CuZr3(P2O7)4 (space group P1) was studied in r²SCAN, where its unit cell volume (40 atoms) equals 561.6 Å³.